DFT results

crystal; symmetry; theory; result
PtSe4Sn; Imma; DFT-LDA; "conventional cell volume 577.9 Å³; number of formula units Z 4"
Ni2Ta; I4/mmm; GGA-PBEsol; "unit cell volume 76.64 Å³; number of formula units Z 2; volume per atom 12.77 Å³"
MoSSe3W; Pmn21; PBE+D3(BJ); unit cell volume (12 atoms) 230.3 Å³
Y3AgPd8Bi4; I4/mmm; PET-MAD-S 1.6 (machine-learned potential); "volume of the conventional unit cell 651.5 Å³; number of atoms in the cell 32"
Os2Ta4W3; C2/m; GGA-PBE; "cell volume 298.4 Å³; number of atoms in the cell 18; volume per atom 16.58 Å³"
CuInSe4Sn; I-4; r2SCAN+rVV10; "unit cell volume 368.6 Å³; number of formula units Z 2"
Cu11Mn13O32; C2/m; r2SCAN+U; "cell volume 1156 Å³; number of formula units Z 2"
Al2GaInO6; R3; MACE-MPA-0+D3(BJ) (machine-learned potential); volume of the conventional unit cell (hexagonal axes, 30 atoms) 293.5 Å³
Sc2GeTe4; C2/m; HSE; "volume of the conventional unit cell 418.8 Å³; number of atoms in the cell 14"
GePt5; C2/m; r²SCAN; "unit cell volume 184.1 Å³; number of formula units Z 2"
Ge2NbSn; Pmc21; GGA-PBEsol; "unit cell volume 153.2 Å³; number of atoms in the cell 8"
SrRhF6; R-3m; GGA-PBEsol; "cell volume V (hexagonal axes) 312.4 Å³; number of atoms in the cell 24"
Bi4Se2S; R-3m; r2SCAN+D3(BJ); unit cell volume (hexagonal axes, Z = 3) 628.6 Å³
Cs2TeCl6; Fm-3m; GGA-PBEsol; unit cell volume (36 atoms) 1138 Å³
Sr2BiScO6; P21/c; r²SCAN; unit cell volume (20 atoms) 276.2 Å³
Mg2N4TiZr; P2/m; GGA-PBEsol; "unit cell volume 84.13 Å³; number of atoms in the cell 8; volume per atom 10.52 Å³"